According to r2SCAN, Mg4P6ON12 in I-43m (at 300 K) has an isotopically pure lattice thermal conductivity of 40 W/(m K), an isochoric heat capacity of 2.06 MJ/(m³ K), a heat capacity weighted anharmonic linewidth percent of frequency of 0.48 and a cubic forces at classical thermal displacements percent of harmonic of 10.

At the r²SCAN+U level, MnBa$_{4}$Sb$_{3}$O$_{12}$ in Im$\bar{3}$m, No. 229 (T = 300 K) (remark: metallic, and in good metals electrons carry most of the heat; the lattice part leaves out scattering by electrons, so may be too high) shows an isotopically pure lattice thermal conductivity of 3.7 W/(m K), an isochoric heat capacity of 2.48 MJ/(m³ K), a heat capacity weighted anharmonic linewidth percent of frequency of 3.1 and a cubic forces at classical thermal displacements percent of harmonic of 18.

According to r2SCAN, Ge$_{3}$Sb$_{4}$O$_{12}$ in I$\bar{4}$3d, No. 220 (T = 300 K) has an isotopically pure lattice thermal conductivity of 2.7 W/(m K), an isochoric heat capacity of 2.05 MJ/(m³ K), a heat capacity weighted anharmonic linewidth percent of frequency of 2.4 and a cubic forces at classical thermal displacements percent of harmonic of 16.